According to DFT (r2SCAN), MoRu3 (Pmmn) has a formation enthalpy of 0.01 eV atom⁻¹. According to DFT (r2SCAN), Ti6C3O2N (C2/m) has an average Bader volume of Ti of 8.0 Å^3, an average Bader volume of C of 12.2 Å^3, an average Bader volume of O of 11.2 Å^3 and an average Bader volume of N of 11.9 Å^3.